film of cubic Fe4N(110) on rhombohedral LaAlO3(10-14), fit 2; r2SCAN+rVV10; minimum interfacial distance 1.93 Å; dipole-induced potential shift at the interface 0.371 eV
film of CrB-type TaB(111) on trigonal Pr2O2S(0001), fit 2; r2SCAN+rVV10; minimum interfacial distance 1.94 Å; dipole-induced potential shift at the interface 1.63 eV